formula, space group, theory, bulk modulus [GPa]
Al2C2NbZr3, P3m1, r2SCAN, 142